Cu2TeI6 (R-3) was studied in PET-OMat-S+D3(BJ) (machine-learned potential), where its cell volume V (hexagonal axes, Z = 3) equals 912.4 Å³.
HgZn4S5 (I-4m2) was studied in SCAN+rVV10, where its cell volume V (20 atoms) equals 407.1 Å³ and its volume per atom equals 20.36 Å³.
Within DFT-PBEsol, Ga2Al2As2PSb (P2) is found to have a cell volume V of 188.3 Å³ and a number of formula units Z of 1.
MgO was studied in DFT-PBE, where its cell volume V (Z = 4) equals 78.23 Å³.
PtCoOSe (R3m) was studied in DFT-PBEsol, where its cell volume V (hexagonal axes, 12 atoms) equals 161.6 Å³ and its volume per atom equals 13.47 Å³.
CaZnOSe (Pnma) was studied in DFT-r2SCAN, where its cell volume V equals 304.0 Å³ and its number of atoms in the cell equals 16.
Within r2SCAN+rVV10, C7H2Br2FN (P2_1/c) is found to have a cell volume V (Z = 4) of 746.2 Å³.
Within DFT-PBE, ZrTe (P-6m2) is found to have a cell volume V of 48.50 Å³ and a number of formula units Z of 1.
Within DFT-PBEsol, BaCaPd4Sb4 (I4/mmm) is found to have a cell volume V (20 atoms) of 471.7 Å³.
Within DFT-HSE06, AgGa5 (I4/mcm) is found to have a cell volume V (24 atoms) of 449.3 Å³ and a volume per atom of 18.72 Å³.
tetragonal BaFe2As2 (I4/mmm) was studied in SCAN (remark: doubtful), where its cell volume V (10 atoms) equals 192.1 Å³.
Within DFT-r2SCAN, RbScS2O8 (P-3m1) is found to have a cell volume V (Z = 1) of 191.3 Å³ and a volume per atom of 15.95 Å³.
Within DFT-r2SCAN, NbRh8 (I4/mmm) is found to have a cell volume V (Z = 2) of 254.6 Å³ and a volume per atom of 14.15 Å³.
WSb2Se5 (P-1) was studied in r2SCAN+rVV10, where its cell volume V (Z = 8) equals 1603 Å³ and its volume per atom equals 25.05 Å³.
Within DFT-HSE06, Au2InCuSb2 (R3m) is found to have a cell volume V (hexagonal axes, 18 atoms) of 413.2 Å³.
Within DFT-r2SCAN, Ti2VPtC (P4/mmm) is found to have a cell volume V (5 atoms) of 68.05 Å³.